Computed values

When Mn2Pd3 in No. 139 is calculated with r2SCAN, the C11 is 227 GPa, the C12 is 74.4 GPa, the C13 is 132 GPa, the C33 is 203 GPa, the C44 is 92.3 GPa and the C66 is 53.3 GPa.
We ran r2SCAN on Ca3YGa4 in No. 123 and found that its C11 is 69.3 GPa, its C12 is 34.8 GPa, its C13 is 38.5 GPa, its C33 is 64.5 GPa, its C44 is 47.9 GPa and its C66 is 50.2 GPa.
When Sr4MgIn in No. 123 is calculated with r2SCAN, the C11 is 34.1 GPa, the C12 is 9.6 GPa, the C13 is 13.1 GPa, the C33 is 26.1 GPa, the C44 is 15.4 GPa and the C66 is 15.8 GPa.
We ran r2SCAN on Y3ScMg6 in P21/m and found that its C46 is 15.8 GPa.
We ran r2SCAN+U on Ba3Cr2O8 in C2 and found that its C46 is -7.0 GPa.
We ran r2SCAN on Y2W2C3 in No. 12 and found that its C46 is -14.3 GPa.
When Ti6In2O in No. 225 is calculated with r2SCAN, the C11 is 171 GPa, the C12 is 118 GPa and the C44 is 99.6 GPa.
When Co2SbTe3 in Pm is calculated with r2SCAN, the C44 is 44.3 GPa, the C55 is 70.8 GPa, the C66 is 51.0 GPa, the C15 is 2.0 GPa, the C25 is -2.5 GPa and the C35 is 2.8 GPa.
When SrTa2S6 in No. 12 is calculated with r2SCAN+rVV10, the C11 is 75.2 GPa, the C12 is 40.2 GPa, the C13 is 33.5 GPa, the C22 is 110 GPa, the C23 is 24.4 GPa and the C33 is 60.2 GPa.
We ran r2SCAN+rVV10 on Mn2NbSe6 in No. 12 and found that its C44 is 33.7 GPa, its C55 is 22.8 GPa, its C66 is 13.5 GPa, its C15 is 9.9 GPa, its C25 is -2.8 GPa and its C35 is 20.9 GPa.
We ran r2SCAN on In5Ga2Sn in No. 2 and found that its C44 is 13.0 GPa, its C55 is 21.7 GPa, its C66 is 13.8 GPa, its C14 is -0.6 GPa, its C15 is -1.8 GPa and its C16 is 2.7 GPa.
We ran r2SCAN on Sc8FeGa2 in No. 12 and found that its C44 is 44.9 GPa, its C55 is 24.8 GPa, its C66 is 45.7 GPa, its C15 is -0.4 GPa, its C25 is 1.6 GPa and its C35 is 3.1 GPa.